DFT results

1. H2 Na2 Pd1 in No. 139: r²SCAN solar absorptance α<sub>s</sub> (opaque) 61 %, visible light transmittance of a 10 nm film 60 %, width of the hyperbolic frequency range 0.17 eV, average interband ε₂ between 800 and 2500 nm 10
2. Ba1 Ca1 Si1 in No. 189: r²SCAN solar absorptance α<sub>s</sub> (opaque) 56 %, visible light transmittance of a 10 nm film 29 %, width of the hyperbolic frequency range 0.00 eV, average interband ε₂ between 800 and 2500 nm 7.4